Simulation summary

| crystal | symmetry | system | functional | electronic density of states near the Fermi level (within about 0.2 eV) [states/eV per atom] |
|---|---|---|---|---|
| RhAu2Zn3 | P4/mmm | on the lattice of RhNi2Zn3 | HISS | 0.208 |
| Ga2CuS4 | I-4, No. 82 | - | DFT-PBEsol | 0.761 |